Simulation summary

We ran MACE-MPA-0+D3(BJ) (machine-learned potential) on LiIrS2 (R-3m) and found that its volume is 16 Å³/atom.

When Zr6Co16Al7 (Fm-3m, no. 225) is calculated with r²SCAN, the states at the Fermi level is 0.69 per eV per atom.

We ran HSE on Na2SnSe3 (P21/c, no. 14) and found that its theoretical band gap is 2.3 eV.

We ran r2SCAN+U on LiMnF4 (P21/c, no. 14) and found that its mean phonon frequency (Li) is 312 cm-1, its mean phonon frequency (Mn) is 303 cm-1 and its mean phonon frequency (F) is 299 cm-1.

When a W (100) [Pm-3n] contact on MgF2 (110) [P42/mnm] is calculated with r2SCAN+rVV10 with HSE06 band edges (remark: this method failed a lab check: a barrier's change between two metals on one substrate), the electron barrier is 2.48 eV and the hole barrier is 7.16 eV.

When C4H6I2N2Zn (Cmcm, no. 63) (at a pressure of 4 GPa) is calculated with r2SCAN+rVV10, the theoretical band gap is 3.7 eV.

When the (001) surface of In2Se5 (Cc) (ending in Se over Se and In, from the bulk band edges) is calculated with r2SCAN+rVV10, the surface electron affinity is 4.1 eV.

When BaYPt4 (R-3m, no. 166) is calculated with r²SCAN, the magnetic moment is 0.0 μB/atom.

When ZrCoCu2 (I4/mmm) is calculated with r²SCAN, the formation energy is -0.1 eV/atom.

When the complex formed by the hydrogen interstitial and nitrogen on the oxygen site in α-quartz SiO2 is calculated with PBE0, the binding energy (positive if they attract) (N_O(0) + H_i(+1) → N_O–H_i(+1)) is 1.15 eV and the binding energy (positive if they attract) (N_O(-1) + H_i(+1) → N_O–H_i(0)) is 3.70 eV.

We ran HSE on C in place of Si at the interface of C54-TiSi2(010) on Si(001) (1.35×10¹⁴ per cm²) (remark: another sort of site lies lower; an idealized interface; the same calculation in r2SCAN failed its lab check) and found that its electron barrier is 0.46 eV and its hole barrier is 0.69 eV.

When PtSi(001) film on Si(001) substrate, Sc on the Pt site at the interface (0.84×10¹⁴ cm⁻²) is calculated with r²SCAN (remark: another sort of site lies lower; an idealized interface; this method failed its lab check), the energy relative to the main interface site (as an interstitial, in the interior of Si) is 3.91 eV, the energy relative to the main interface site (in place of Pt, in the interface) is 0.64 eV, the energy relative to the main interface site (in place of Pt, in the third atomic layer of PtSi) is 0.39 eV, the energy relative to the main interface site (in place of Pt, in the fourth atomic layer of PtSi) is 0.00 eV, the energy relative to the main interface site (in place of Pt, in the interior of PtSi) is 1.61 eV and the energy relative to the main interface site (in place of Si, in the interior of PtSi) is 1.48 eV.

When CsTl2OsCl8 (P2/m) is calculated with r2SCAN+rVV10 shifted to the HSE06 gap, the refractive index at 589 nm (at 50° from c) is 1.25, the refractive index at 589 nm (along b) is 1.89 and the refractive index at 589 nm (at 29° from a) is 2.20.

We ran GGA-PBEsol on V6Sn2O (Fm-3m, no. 225) and found that its lowest optical phonon at the zone centre (negative if imaginary) is 73.55 cm⁻¹.

We ran GGA-PBEsol on Ca7Ag16HgTe16 (C2) and found that its formation energy is -0.6 eV/atom.

We ran r²SCAN on CsCl-type ErZn and found that its strongest Raman line efficiency is 0 ×10⁻⁹ per cm per sr and its total Raman efficiency is 0 ×10⁻⁹ per cm per sr.

We ran r2SCAN+rVV10 on K2MgZr2Se6 (C2/m, no. 12) and found that its rms displacement at 298 K (Zr, a) is 0.102 Å, its rms displacement at 298 K (Zr, b) is 0.103 Å, its rms displacement at 298 K (Zr, c) is 0.117 Å, its rms displacement at 298 K (Se, a) is 0.102 Å, its rms displacement at 298 K (Se, b) is 0.100 Å and its rms displacement at 298 K (Se, c) is 0.107 Å.

When Y2CoSb (P21/m) is calculated with r²SCAN, the plasma frequency is 1.58 eV, the rms Fermi velocity is 1.94 ×10⁵ m/s, the resistivity times mean free path is 43.9 ×10⁻¹⁶ Ω m², the lowest plasma frequency is 0.83 eV, the highest plasma frequency is 1.89 eV and the resistivity times mean free path along best axis is 29.4 ×10⁻¹⁶ Ω m².

When Hf3AuCu2 (P4/mmm) is calculated with SevenNet-l3i5 (machine-learned potential) (remark: without LO-TO splitting), the highest zone-center phonon is 133 cm-1.

We ran r2SCAN with HSE06 band edges on pyrite-type MgSe2 (Pa-3, no. 205) and found that its p type limit above valence band is -0.08 eV and its n type limit below conduction band is 0.83 eV.

When Ba6PtAu2In (R3) is calculated with r²SCAN, the electrons per atom (filled shells, In 5s) is 1.8, the band centre from the Fermi level (filled shells, In 5s) is -5.03 eV, the electrons per atom (filled shells, In 5p) is 3.0 and the band centre from the Fermi level (filled shells, In 5p) is -0.79 eV.

When MgAu4Al2 (P63/mmc, no. 194) is calculated with r²SCAN, the mean interband ε2 from 800 to 2500 nm is 43.

We ran r2SCAN+rVV10 with HSE06 band edges on samarium on the germanium site in high-temperature GeS2 (Wyckoff position 4e at (0.17, 0.69, 0.78)) and found that its emission width at 300 K (electron capture at charge 0) is 0.44 eV.

When Sr2CdIrO6 (P21/c) is calculated with r²SCAN, the shear modulus is 49 GPa and the Young's modulus is 130 GPa.